Simulation summary

Q: What does G₀W₀@r2SCAN (with r2SCAN's spin-orbit coupling added) give for HgCd3Te4 in #38?
A: The minimum vertical band gap from one-shot GW with spin-orbit coupling is 1.06 eV and the calculated offset of the smallest direct gap above the band gap in G0W0 with SOC is 0.00 eV.

Q: What does r2SCAN with HSE06 band edges give for a C-on-Al antisite defect (C_Al) in rhombohedral Al4C3 (site 6c at 0 0 0.13)?
A: The full width at half maximum of the emission band at 300 K for hole capture at charge 0 is 0.35 eV.